At the r2SCAN+DMFT at 600 K with no U on the anions level, Sc4TaN5 (I4/m) (double counting: following, bands: r2scan, kelvin: 600, wavelength: 633) shows an Eg from paramagnetic DMFT optics of 0.0 eV, a DMFT reflectance at 633 nm of 59 %, an optical absorption coefficient α at λ = 633 nm (DMFT) of 32.7 per μm, a conductivity spectral weight from 0 to 0.5 eV in DMFT, normalised to its band-theory value of 101 %, a solar absorptance αs of the smooth metallic surface (DMFT) of 42 % and a daylight transmittance at a film thickness of 10 nm from dynamical mean-field theory of 85 %.